orthorhombic perovskite RuSrO3, 300 K by r2SCAN -> lattice thermal conductivity 4.5 W/(m K), isotopically pure lattice thermal conductivity 4.5 W/(m K), lattice thermal conductivity in 100 nm grains 3.5 W/(m K), lattice thermal diffusivity 1.6 mm²/s, isochoric heat capacity 2.80 MJ/(m³ K), heat capacity weighted anharmonic linewidth percent of frequency 2.4; vs experimental value: thermal conductivity = 5.97 W/(m K) (perovskite)